Calculated properties

With rev-vdW-DF2, we obtain for Sn2AlCl7 [P31m] a cell volume V of 297.7 Å³, a number of atoms in the cell of 10 and a volume per atom of 29.77 Å³.
Calculations on wurtzite Si0.5Ge0.5 with r²SCAN+rVV10 yield a cell volume (4 atoms) of 85.11 Å³.
With r²SCAN+D3(BJ), we obtain for OsCl4 [Cmmm] a cell volume V of 235.1 Å³ and a number of atoms in the cell of 10.
Calculations on Cd2Pb2SSe3 [R3m] with DFT (r2SCAN) yield a unit cell volume (hexagonal axes) of 607.6 Å³ and a number of formula units Z of 3.
With PET-OMat-S (machine-learned potential), we obtain for AgCuCo2 [P3m1] a unit cell volume of 51.83 Å³, a number of atoms in the cell of 4 and a volume per atom of 12.96 Å³.
Calculations on tetragonal MoBaO4 with DFT (r2SCAN) yield a unit cell volume (24 atoms) of 402.7 Å³.
With DFT (r2SCAN), we obtain for HfSi2 [Fddd] a volume of the unit cell of 383.7 Å³ and a number of formula units Z of 8.
With DFT-PBEsol, we obtain for Ge3Si3N8 [C2] a volume of the unit cell of 291.8 Å³, a number of formula units Z of 2 and a volume per atom of 10.42 Å³.
Calculations on Al4CuNiWRu [Fmm2] with DFT (r2SCAN) yield a unit cell volume of 857.6 Å³ and a number of formula units Z of 8.
Calculations on Y2ScInN4 [P2/m] with DFT (LDA) yield a cell volume V (8 atoms) of 102.2 Å³.
With DFT (r2SCAN), we obtain for β-PbLi [Pm-3m] a unit cell volume of 44.61 Å³ and a number of atoms in the cell of 2.
Calculations on ScSiBi4 [P-1] with r²SCAN+rVV10 yield a volume of the unit cell of 2144 Å³, a number of formula units Z of 12 and a volume per atom of 29.78 Å³.
Calculations on YbCoNiSi2 [F222] with DFT (r2SCAN) (remark: doubtful) yield a unit-cell volume of 294.8 Å³ and a number of atoms in the cell of 20.
Calculations on Nb2FeBa3O9 [P-3m1] with PET-OMat-S (machine-learned potential) yield a unit cell volume (Z = 1) of 216.0 Å³.
With DFT (r2SCAN), we obtain for CuAgPS4 [I-4] a unit-cell volume (Z = 2) of 301.7 Å³.
Calculations on C13H10Br2N2 [C2/c] with r²SCAN+rVV10 yield a unit-cell volume of 1186 Å³ and a number of atoms in the cell of 108.
With DFT (r2SCAN), we obtain for Au2Pt2Mg7 [Imm2] a unit cell volume (Z = 2) of 399.7 Å³.
Calculations on AgBaS2 [P4/mmm] with DFT (r2SCAN) yield a cell volume of 104.6 Å³ and a number of formula units Z of 1.
With DFT (r2SCAN), we obtain for SnZn2Rh4Mg [P4/mmm] a cell volume V of 115.2 Å³ and a number of atoms in the cell of 8.
With DFT (r2SCAN), we obtain for CoFeV5N7 [P3m1] a cell volume V (14 atoms) of 117.9 Å³.
Calculations on SnHfO4 [P-4m2] with SevenNet-l3i5 (machine-learned potential) yield a unit cell volume (Z = 1) of 70.11 Å³.
Calculations on Li6OSI2 [Fm-3m] with hybrid DFT (HSE06) yield a volume of the unit cell of 677.2 Å³ and a number of atoms in the cell of 40.
With DFT (r2SCAN), we obtain for La23Se32 [P1] a unit cell volume (Z = 1) of 1512 Å³.
With DFT-PBEsol, we obtain for ordered HgTe0.5Se0.5 [P-4m2] a cell volume (4 atoms) of 127.0 Å³.
Calculations on BaIn2Al2 [I4/mmm] with DFT (r2SCAN) yield a unit cell volume of 267.1 Å³ and a number of atoms in the cell of 10.
With SG4, we obtain for Ga4NP2As [P3m1] a unit-cell volume of 293.4 Å³ and a number of formula units Z of 2.
Calculations on Mg2CdZnO4 [P4/mmm] with PBE+U yield a cell volume (8 atoms) of 87.42 Å³.
With rMS-RPBEl, we obtain for Sn2CoPd2Au [P3m1] a unit cell volume of 97.71 Å³, a number of atoms in the cell of 6 and a volume per atom of 16.28 Å³.
Calculations on WSe3 [P-421m] with PET-MAD-S 1.6 (machine-learned potential) (remark: doubtful) yield a volume of the unit cell of 619.8 Å³ and a number of atoms in the cell of 16.
Calculations on HgCeRbO3 [C2/m] with DFT (r2SCAN) yield a unit cell volume (24 atoms) of 536.4 Å³.
Calculations on CaNiN [P42/mmc] with DFT (r2SCAN) yield a cell volume V of 87.48 Å³ and a number of formula units Z of 2.
With DFT (r2SCAN), we obtain for Sc2YGe [P42/n] a unit cell volume of 761.6 Å³ and a number of formula units Z of 8.